Computed values

Crystal  Symmetry  Theory  Result
LuFe5P3  Pnma  r2SCAN meta-GGA  formation energy relative to the convex hull 11 meV/atom; crystal binding energy relative to isolated atoms 4.81 eV/atom; density of states at the Fermi level 0.46 per eV per atom; unrenormalized Sommerfeld coefficient γ0 9.72 mJ/(mol K²); crystallographic density Dx 7.78 g/cm³
intermetallic TaNbWRu  #216  r2SCAN meta-GGA  formation energy relative to the convex hull 11 meV/atom; crystal binding energy relative to isolated atoms 7.42 eV/atom; density of states at the Fermi level 0.31 per eV per atom; unrenormalized Sommerfeld coefficient γ0 2.92 mJ/(mol K²); crystallographic density Dx 14.27 g/cm³; formation energy with SOC -0.251 eV/atom
manganese palladium platinum arsenide (MnPd4PtAs)  #123  r2SCAN meta-GGA  formation energy relative to the convex hull 0.0 meV/atom; crystal binding energy relative to isolated atoms 4.49 eV/atom; density of states at the Fermi level 0.26 per eV per atom; unrenormalized Sommerfeld coefficient γ0 4.34 mJ/(mol K²); crystallographic density Dx 11.41 g/cm³; formation energy with SOC -0.448 eV/atom
Sc3Au2Zn  P-3m1  r2SCAN meta-GGA  formation energy relative to the convex hull 6 meV/atom; crystal binding energy relative to isolated atoms 4.11 eV/atom; density of states at the Fermi level 0.61 per eV per atom; unrenormalized Sommerfeld coefficient γ0 8.70 mJ/(mol K²); crystallographic density Dx 8.60 g/cm³; formation energy with SOC -0.742 eV/atom
intermetallic Ba2AuIn  #123  r2SCAN meta-GGA  formation energy relative to the convex hull 55 meV/atom; crystal binding energy relative to isolated atoms 3.10 eV/atom; density of states at the Fermi level 0.69 per eV per atom; unrenormalized Sommerfeld coefficient γ0 6.52 mJ/(mol K²); crystallographic density Dx 6.94 g/cm³; formation energy with SOC -0.622 eV/atom
intermetallic LaAu6Zn6  #71  r2SCAN meta-GGA  formation energy relative to the convex hull 14 meV/atom; crystal binding energy relative to isolated atoms 2.96 eV/atom; density of states at the Fermi level 0.27 per eV per atom; unrenormalized Sommerfeld coefficient γ0 8.5 mJ/(mol K²); crystallographic density Dx 12.74 g/cm³; formation energy with SOC -0.401 eV/atom
LiRh2Be2  P4/mbm  r2SCAN meta-GGA  formation energy relative to the convex hull 0.0 meV/atom; crystal binding energy relative to isolated atoms 4.53 eV/atom; density of states at the Fermi level 0.30 per eV per atom; unrenormalized Sommerfeld coefficient γ0 3.50 mJ/(mol K²); crystallographic density Dx 7.12 g/cm³
intermetallic Sc2Fe2Al  #71  r2SCAN meta-GGA  formation energy relative to the convex hull 133 meV/atom; crystal binding energy relative to isolated atoms 4.35 eV/atom; density of states at the Fermi level 0.65 per eV per atom; unrenormalized Sommerfeld coefficient γ0 7.70 mJ/(mol K²); crystallographic density Dx 4.48 g/cm³
intermetallic BaY2Mg9  #166  r2SCAN meta-GGA  formation energy relative to the convex hull 11 meV/atom; crystal binding energy relative to isolated atoms 2.22 eV/atom; density of states at the Fermi level 0.77 per eV per atom; unrenormalized Sommerfeld coefficient γ0 21.6 mJ/(mol K²); crystallographic density Dx 2.69 g/cm³
Sr5Ca3Mn7FeO24  Cm  r²SCAN+U  formation energy relative to the convex hull 43 meV/atom; density of states at the Fermi level 0.06 per eV per atom; unrenormalized Sommerfeld coefficient γ0 5.2 mJ/(mol K²); crystallographic density Dx 5.31 g/cm³
intermetallic YMgPd2  #123  r2SCAN meta-GGA  formation energy relative to the convex hull 38 meV/atom; crystal binding energy relative to isolated atoms 4.29 eV/atom; density of states at the Fermi level 0.34 per eV per atom; unrenormalized Sommerfeld coefficient γ0 3.24 mJ/(mol K²); crystallographic density Dx 7.23 g/cm³
Sr3Ni6Sb4As2  #71  r2SCAN meta-GGA  formation energy relative to the convex hull 25 meV/atom; crystal binding energy relative to isolated atoms 3.90 eV/atom; density of states at the Fermi level 0.51 per eV per atom; unrenormalized Sommerfeld coefficient γ0 18.0 mJ/(mol K²); crystallographic density Dx 6.93 g/cm³; formation energy with SOC -0.617 eV/atom
intermetallic Ta3Rh  #123  r2SCAN meta-GGA  formation energy relative to the convex hull 75 meV/atom; crystal binding energy relative to isolated atoms 7.62 eV/atom; density of states at the Fermi level 0.73 per eV per atom; unrenormalized Sommerfeld coefficient γ0 6.92 mJ/(mol K²); crystallographic density Dx 15.87 g/cm³; formation energy with SOC -0.295 eV/atom
intermetallic MgPd15Bi4  #123  r2SCAN meta-GGA  formation energy relative to the convex hull 10 meV/atom; crystal binding energy relative to isolated atoms 3.90 eV/atom; density of states at the Fermi level 0.42 per eV per atom; unrenormalized Sommerfeld coefficient γ0 20.0 mJ/(mol K²); crystallographic density Dx 12.12 g/cm³; formation energy with SOC -0.241 eV/atom
intermetallic MgCu3Zn9  #12  r2SCAN meta-GGA  formation energy relative to the convex hull 28 meV/atom; crystal binding energy relative to isolated atoms 2.14 eV/atom; density of states at the Fermi level 0.26 per eV per atom; unrenormalized Sommerfeld coefficient γ0 7.8 mJ/(mol K²); crystallographic density Dx 7.28 g/cm³
intermetallic Zr2NiAl  #2  r2SCAN meta-GGA  formation energy relative to the convex hull 56 meV/atom; crystal binding energy relative to isolated atoms 5.37 eV/atom; density of states at the Fermi level 0.72 per eV per atom; unrenormalized Sommerfeld coefficient γ0 6.76 mJ/(mol K²); crystallographic density Dx 6.22 g/cm³